Computed values

When NdOSbZn [P4/nmm] is calculated with r²SCAN with spin–orbit coupling (remark: The undoped crystal's own electrons and holes change the coefficient by 10 μV/K or more up to 10¹⁸ per cm³ at 300 K, up to 10¹⁹ at 600 K and up to 10²⁰ at 900 K, and the second set's often at heavier doping and lower temperature too. Those values, of which some even have their sign reversed, hang on the gap, and on giving electrons and holes the same relaxation time. r2SCAN usually makes a gap too narrow. In the DFT code and without spin-orbit coupling, HSE06 gives these bands a gap of 0.83 eV), the S (undoped, 300 K) is -143 uV/K, the S (undoped, 600 K) is -89 uV/K and the S (undoped, 900 K) is -49 uV/K.

We ran HSE06 with spin–orbit coupling on CoAs2 [Pnnm] and found that its S (undoped, 300 K) is -2 uV/K, its S (undoped, 600 K) is -3 uV/K and its S (undoped, 900 K) is -4 uV/K.